Simulation summary

r²SCAN+U predicts that monoclinic Sr6Co5O15 (strontium cobalt oxide) [C2, #5] has a bulk over shear modulus of 1.91, a longitudinal sound speed of 5.98 km/s, a transverse sound speed of 3.32 km/s, a mean sound speed of 3.70 km/s, a Debye temperature of 474 K and a minimum lattice thermal conductivity of 1.3 W/(m K).